Calculated properties

With r²SCAN, we obtain for Sr2PbHfO6 (strontium lead hafnium oxide) [Fm-3m] a cell volume V of 578.2 Å³, a number of formula units Z of 4 and a volume per atom of 14.46 Å³.
With r²SCAN, we obtain for TbCrSi (terbium chromium silicide) [Pnma] a cell volume V of 235.9 Å³ and a number of atoms in the cell of 12.
Calculations on Tl2PbVO4 (thallium lead vanadium oxide) [P21/m] with r²SCAN+U yield a cell volume V of 347.8 Å³ and a number of formula units Z of 2.
Calculations on intermetallic Fe3PtNi3 [R3m] with GGA-PBE yield a cell volume V (hexagonal axes, 21 atoms) of 257.1 Å³.
Calculations on NaZnAlN2 (sodium zinc aluminum nitride) [P2/m] with r²SCANh yield a cell volume V of 117.5 Å³ and a number of formula units Z of 2.
Calculations on Na4Al4As3P [P1] with r²SCAN yield a cell volume V (12 atoms) of 274.3 Å³.
Calculations on FeNi [P-6m2] with GGA-PBE yield a cell volume V of 22.58 Å³ and a number of formula units Z of 1.
Calculations on chalcopyrite CuBSe2 [I-42d] with r²SCANh yield a cell volume V (16 atoms) of 269.6 Å³.
Calculations on Lu2Ge2O7 [C2/m] with HISS yield a cell volume V (Z = 2) of 297.0 Å³.
With r²SCAN, we obtain for CrSeO6 [P4/mmm] a cell volume V (Z = 1) of 91.87 Å³ and a volume per atom of 11.48 Å³.
Calculations on SnPtS4 [P-3m1] with PBE+D3(BJ) yield a cell volume V of 120.5 Å³ and a number of atoms in the cell of 6.
With r²SCAN, we obtain for BaBiO3 [Pm-3m] a cell volume V of 83.40 Å³ and a number of atoms in the cell of 5.
Calculations on Na2Sn2O5 [C2/m] with MACE-MPA-0 (machine-learned potential) yield a cell volume V of 303.6 Å³ and a number of formula units Z of 2.
With r²SCAN, we obtain for SrLuGe4N7 [P63mc] a cell volume V of 339.0 Å³ and a number of atoms in the cell of 26.
With GGA-PBEsol, we obtain for Sr [Fm-3m] a cell volume V of 207.5 Å³ and a number of atoms in the cell of 4.
With GGA-PBEsol, we obtain for La4S3OTe2 [C222] a cell volume V of 549.4 Å³ and a number of formula units Z of 2.
With HSEsol, we obtain for Mg4Be7SiTe12 [P1] a cell volume V (24 atoms) of 612.0 Å³.
With LDA, we obtain for rock-salt HgS a cell volume V of 158.3 Å³ and a number of atoms in the cell of 8.
With r²SCAN+rVV10, we obtain for Pb2ZrTiO6 (lead zirconium titanium oxide) [I4/m] a cell volume V of 260.5 Å³ and a number of atoms in the cell of 20.
With r²SCAN, we obtain for Cr3BO6 [Pnma] a cell volume V (40 atoms) of 366.0 Å³ and a volume per atom of 9.150 Å³.
With PET-OMat-S (machine-learned potential), we obtain for TaNb3P4 (tantalum niobium phosphide) [C2] a cell volume V of 257.5 Å³ and a number of formula units Z of 2.
With r²SCAN, we obtain for RbAgO2 (rubidium silver oxide) [Cmcm] a cell volume V (Z = 4) of 338.7 Å³.
With GGA-PBEsol, we obtain for Mg6ZnO7 (magnesium zinc oxide) [I4/mmm] a cell volume V (28 atoms) of 263.1 Å³.
Calculations on Zr4P3 (zirconium phosphide) [R-3m] with r²SCAN+rVV10 yield a cell volume V (hexagonal axes) of 415.6 Å³ and a number of formula units Z of 3.